Within hybrid DFT (HSE06), CdZn$_{4}$S$_{3}$Te$_{2}$ (space group R3m, #160) (at 2 gigapascals) is found to have a lowest Γ-point phonon frequency excluding acoustic modes (imaginary reported as negative) of 27.83 cm⁻¹. V$_{6}$AlSb (space group Pm$\bar{3}$, #200) was studied in DFT (r2SCAN), where its cell volume per atom equals 14.3 Å³ per atom.